Simulation summary

Crystal; Symmetry; System; Method; Remark; Result; lab value
Sb8Te3; R-3m, no. 166; -; r2SCAN+rVV10; -; volume per atom 31.6 Å3/atom; -
CdZnTe2; I-42d; Al on Zn's site, in the growth that favours it most; r2SCAN+rVV10 with HSE06 band edges; -; "formation energy at the VBM for charge state +1 -0.94 eV; formation energy at the VBM for charge state 0 0.93 eV; formation energy at the VBM for charge state -1 3.42 eV"; -
Ta4C3N; Pm-3m, no. 221; N 1s XPS peak; DFT-HSE06; -; Fermi-referenced E_B 397.76 eV; -
AgSrAsO4; Cmcm, no. 63; -; r2SCANh; -; "calculated E_g (direct) 3.77 eV; calculated SOC-corrected band gap 2.83 eV; ρ_calc 5.25 g/cm3; signed distance to the hull of all other phases (positive above) 32 meV per atom"; -
Ga2ZnRu2; P4/mbm, no. 127; 99Ru Mössbauer spectrum; DFT-r2SCAN; -; "δ(Ru) relative to metallic Ru -0.62 mm/s; e²qQ for Ru 0.15 mm/s; ruthenium electric field gradient (V_zz) 1.93 ×10²¹ V/m²; EFG asymmetry (Ru) 0.05"; -
MgGa2GeN4; I-42m; -; DFT-r2SCAN; -; "a-axis lattice thermal conductivity at room temperature (r2SCAN, phonon BTE) 89.17 W m-1 K-1; component of the lattice thermal conductivity tensor along b at room temperature (DFT-r2SCAN, BTE) 89.17 W m-1 K-1; c-axis lattice thermal conductivity at room temperature from the Boltzmann transport equation with r2SCAN 89.51 W m-1 K-1; thermal-conductivity-weighted median phonon mean free path at room temperature from r2SCAN BTE calculations 315.8 nm; average lattice thermal conductivity κ_L at room temperature without isotope scattering (Boltzmann transport equation, r2SCAN) 97.14 W m-1 K-1; Γ_4ph/Γ_total of heat-carrying phonons at room temperature (r2SCAN, BTE) 2.2 %"; -
Al2AgCo6; Fmmm, no. 69; -; DFT-HSE06; doubtful: it relaxed to a cell whose proportions differ from the given one's by over 8%; formation energy -0.19 eV per atom; -
CaGaSb; Pnma; -; r2SCAN+rVV10; -; "effective electron mass in the b direction 0.64 m0; electron m* (∥ c) 0.65 m0; electron effective mass along a 1.1 m0"; -
Li7UO6; R3; at 300 K; r2SCAN+U; -; "median phonon mean free path for heat conduction 36 nm; median group velocity of heat-carrying phonons 3.2 km/s; median lifetime of the phonons responsible for heat conduction 10 ps"; -
monoclinic HfO2; -; Si(Hf)–Si(Hf); DFT-HSE06; "some electrons of Si_Hf–Si_Hf(-4) may be the host's own; Si_Hf–Si_Hf(-4) may not be converged"; "metastable ε(3-/4-) − E_v 5.28 eV; metastable E_c − ε(3-/4-) 0.41 eV"; -
PtTi3C2; P63/mmc, no. 194; -; r2SCAN, with independent particles; -; "film extinction coefficient at 365 nm 2.55; real part of the film's complex refractive index at 365 nm 2.82"; -
Al2In2N3Sb; Pm, no. 6; (100) biaxial strain, ε_∥ = +3%, ε_⊥ = 0; PET-OMat-S (machine-learned potential); -; min. optical phonon freq. at Γ (imag. as negative) 66.44 1/cm; -
Al2AuAgO4; P-6m2, no. 187; at 5 GPa; SCAN; -; calculated VBM–CBM gap 0.62 eV; -
Zr2ON2; P1, no. 1; -; DFT-r2SCAN; -; "24 component of the elastic stiffness tensor in Voigt notation 0.6 GPa; 25 component of the elastic stiffness tensor in Voigt notation 0.0 GPa; 26 component of the elastic stiffness tensor in Voigt notation -6.2 GPa; 34 component of the elastic stiffness tensor in Voigt notation -0.5 GPa; 35 component of the elastic stiffness tensor in Voigt notation 1.0 GPa; 36 component of the elastic stiffness tensor in Voigt notation 6.2 GPa"; -
ZnPt4Sc2Si3; P-4m2, no. 115; -; DFT-r2SCAN; -; "imaginary part of the dielectric constant due to interband transitions at 3 eV 12; imaginary part of the dielectric constant due to interband transitions at 5 eV 7.1"; -
amorphous Hf60Al20Zr14Si6 oxynitride with 49% N; -; -; r2SCAN+rVV10; a learned potential made the glass; "Cahill-Watson-Pohl minimum thermal conductivity at room temperature 1.0 W m-1 K-1; high-temperature limit of the Cahill-Pohl minimum thermal conductivity 1.2 W m-1 K-1; P-wave velocity V_P 5.43 km/s; transverse sound velocity v_t 2.90 km/s"; -
NaAgCdCl4; Imma; -; DFT-HSE06; -; calculated VBM–CBM gap 3.96 eV; -
hexagonal Co (10-10)/YCuS2 (100) interface; -; -; r2SCAN+rVV10; -; "smallest cross-interface atomic separation 2.19 Å; potential step due to the interface dipole 0.24 eV"; -
A15 SnV3; -; uniaxial [110] strain of -1%; DFT-HSE06; -; calculated VBM–CBM gap 0.00 eV; unstrained SnV3 (A15, Pm-3n): band gap = 0 eV (a metal, no gap)
Cs2CdSn; P42/m; -; G₀W₀@r2SCAN; -; "electron energy at the onset of rapid impact ionization from G0W0 2.3 eV; G0W0 electron lifetime at 15 eV above the CBM 0.46 fs; calculated G0W0 band gap used for the impact ionization rates 1.16 eV"; -
YInTeO6; P-31c; holes; HSE06 + SOC; The holes are so heavy that they may hop rather than move in bands, which the calculation assumes; "absolute Seebeck coefficient S(T = 300 K) at doping level N = 1e+18 cm⁻³ 808 uV/K; absolute Seebeck coefficient S(T = 300 K) at doping level N = 1e+19 cm⁻³ 610 uV/K; absolute Seebeck coefficient S(T = 300 K) at doping level N = 1e+20 cm⁻³ 412 uV/K; absolute Seebeck coefficient S(T = 300 K) at doping level N = 1e+21 cm⁻³ 217 uV/K"; -
TiGeO4; I-4m2; -; DFT-r2SCAN; -; "ratio of bulk modulus to shear modulus 2.67; longitudinal sound velocity 8.11 km/s; transverse elastic wave velocity v_t 4.05 km/s; average elastic wave velocity v_m 4.55 km/s; T_D 609 K; minimum lattice thermal conductivity 1.8 W m-1 K-1"; -
Pt2S3; R-3m, no. 166; -; r2SCAN+rVV10; -; "modulus of elasticity in shear 38.7 GPa; Young's modulus E 95.3 GPa; transverse contraction ratio 0.23; ρ_calc 8.97 g/cm3; bulk modulus (K) 39.3 GPa; universal anisotropic index 3.5"; -
Bi2La4SbAs; P2/m, no. 10; -; r2SCAN+rVV10; -; "antimony electric field gradient (V_zz) -0.75 ×10²¹ V/m²; EFG asymmetry (Sb) 0.46; magnitude of C_Q(Sb) 9.82 MHz; frequency of the uppermost Sb NQR line 2.84 MHz; arsenic electric field gradient (V_zz) -0.62 ×10²¹ V/m²; EFG asymmetry (As) 0.52"; -